First-principles data

Hf₂O₉P₂ (Cmce, #64), (1 0 0) surface plane; DFT-r2SCAN; surface energy 0.6 J m-2
In₂ZnMgLa (I4̄m2, #119); DFT-r2SCAN; incompressibility 58 GPa
Fe5Sn (Cmmm), 119Sn Mössbauer spectrum; DFT-r2SCAN; isomer shift (IS) at the Sn site relative to CaSnO₃ or SnO₂ 1.38 mm/s; quadrupole splitting ΔEQ of Sn 0.08 mm/s; principal component of the electric field gradient at the tin site -0.85 ×10²¹ V/m²; asymmetry parameter η of the Sn EFG tensor 0.88
Al₃GaMn (Imma, #74); DFT-r2SCAN; plasma frequency 2.69 eV; vF,rms 3.75 ×10⁵ m/s; electrical resistivity times electron MFP 28.4 ×10⁻¹⁶ Ω m²; minimum plasma frequency 2.54 eV; max. plasma freq. 2.91 eV; product of resistivity and electron mean free path along the most favourable axis 25.9 ×10⁻¹⁶ Ω m²